## Ba4InNbO8 (space group Cmmm), electrons
HSE06+SOC results
maximum power factor per unit relaxation time (PF/τ) at 300 K: 6.8 ×10¹⁰ W/(m K² s)
maximum power factor per unit relaxation time (PF/τ) at 600 K: 18 ×10¹⁰ W/(m K² s)
maximum power factor per unit relaxation time (PF/τ) at 900 K: 25 ×10¹⁰ W/(m K² s)

## monoclinic Ca2AuGa2 (space group #12)
DFT (r2SCAN) results
wavelength of the dip in R(λ): 390 nm
R at the reflectance dip: 40 %